Formula, Symmetry, Functional, Result
InTl5Cl6, "C2/m, #12", r2SCAN+rVV10, field gradient Vzz (In) 0.107 ×10²¹ V/m²; field gradient's asymmetry (In) 0.01; quadrupole coupling size (In) 1.99 MHz; highest NQR line (In) 0.332 MHz
In2Pd3Ba, "Cmcm, #63", r2SCAN, field gradient Vzz (Ba) 6.08 ×10²¹ V/m²; field gradient's asymmetry (Ba) 0.93; quadrupole coupling size (Ba) 34.7 MHz; highest NQR line (Ba) 19.7 MHz; field gradient Vzz (In) -5.01 ×10²¹ V/m²; field gradient's asymmetry (In) 0.39
BaPtAsO6, P312, r2SCAN, field gradient Vzz (Ba) -18.0 ×10²¹ V/m²; field gradient's asymmetry (Ba) 0.10; quadrupole coupling size (Ba) 103 MHz; highest NQR line (Ba) 51.4 MHz; field gradient Vzz (As) 4.93 ×10²¹ V/m²; field gradient's asymmetry (As) 0.26
La4BiSb2Te, P2/m, r2SCAN+rVV10, field gradient Vzz (Bi) 3.35 ×10²¹ V/m²; field gradient's asymmetry (Bi) 0.33; quadrupole coupling size (Bi) 34.2 MHz; highest NQR line (Bi) 5.65 MHz; field gradient Vzz (Te) 1.42 ×10²¹ V/m²; field gradient's asymmetry (Te) 0.83
Mn2Ca2C3, "C2/m, #12", r2SCAN, field gradient Vzz (Ca) 2.19 ×10²¹ V/m²; field gradient's asymmetry (Ca) 0.50; quadrupole coupling size (Ca) 2.16 MHz; highest NQR line (Ca) 0.451 MHz; field gradient Vzz (Mn) 5.21 ×10²¹ V/m²; field gradient's asymmetry (Mn) 0.70
LaNi2Au3, P6/mmm, r2SCAN, field gradient Vzz (La) 9.00 ×10²¹ V/m²; field gradient's asymmetry (La) 0.00; quadrupole coupling size (La) 44.8 MHz; highest NQR line (La) 9.60 MHz; field gradient Vzz (Ni) -0.90 ×10²¹ V/m²; field gradient's asymmetry (Ni) 0.00
UTl2Br2Cl4, "C2/m, #12", r2SCAN+U, field gradient Vzz (Cl) 1.92 ×10²¹ V/m²; field gradient's asymmetry (Cl) 0.30; quadrupole coupling size (Cl) 3.80 MHz; highest NQR line (Cl) 1.93 MHz
BaPdAuGaSn, P4/nmm, r2SCAN, field gradient Vzz (Sn) -15.4 ×10²¹ V/m²; field gradient's asymmetry (Sn) 0.00
TlNpSn2I8, P2/m, r2SCAN+U, field gradient Vzz (Tl) 5.41 ×10²¹ V/m²; field gradient's asymmetry (Tl) 0.71; field gradient Vzz (Sn) -3.05 ×10²¹ V/m²; field gradient's asymmetry (Sn) 0.47
Ta2CrZn2O8, "P-1, #2", r2SCAN+U, field gradient Vzz (Cr) -4.89 ×10²¹ V/m²; field gradient's asymmetry (Cr) 0.27; quadrupole coupling size (Cr) 17.7 MHz; highest NQR line (Cr) 8.98 MHz
Sr3Ag2Si4, C2/m, r2SCAN, field gradient Vzz (Ag) 14.0 ×10²¹ V/m²; field gradient's asymmetry (Ag) 0.54
Ti3Pt4, R-3, r2SCAN, field gradient Vzz (Ti) -2.12 ×10²¹ V/m²; field gradient's asymmetry (Ti) 0.22; quadrupole coupling size (Ti) 12.7 MHz; highest NQR line (Ti) 2.70 MHz